Simulation summary

Cr4 Nb1 Sc1 [No. 216] / MS-B86bl / volume of the conventional unit cell (Z = 4): 336.3 Å³
Ga1 O1 Sc2 Y1 [No. 63] / HSE06 hybrid DFT / volume of the conventional unit cell (Z = 4): 363.6 Å³
C2H2N2O [No. 62] / r2SCAN+D3(BJ) (remark: doubtful: it relaxed to a cell whose proportions differ from the given one's by over 8%) / volume of the conventional unit cell (Z = 4): 303.6 Å³
Ni4 Pd4 Pt1 [No. 139] / DFT (PBEsol) / volume of the conventional unit cell: 232.7 Å³ / number of formula units Z: 2